Calculated properties

Compound, Symmetry, Functional, Remark, Total magnetic moment [μB/formula unit]
CuSe, P-3m1, DFT-r2SCAN, -, 0.00
Cr₄AlB₅, #63, DFT-r2SCAN, the magnetic order is undecided, 0.00
Ag2Se, P-3m1, r2SCAN+D4, -, 0.00
KBa4Sb3, Pnma, r2SCAN+rVV10, -, 0.00
Li₂Ti₃Pt₂AuAl₃, #44, B3LYP, -, 0.00
EuLu₃Hg₂Cd₂, #115, SCAN, another spin order may be lower, 7.17
Co₅Ru₄Ni, #156, DFT-PBEsol, doubtful; another spin order may be lower, 6.39
FeAl, Pm-3m, DFT-PBE, other calculations of this phase find no net moment, 0.74